Simulation summary

Cu2 Ge1 S2 Te1 (space group Cmc21, No. 36)
functional: derived from HSE06, and from the study of doping limits (r2SCAN, against HSE06's band edges)
doping-limit window width: 1.49 eV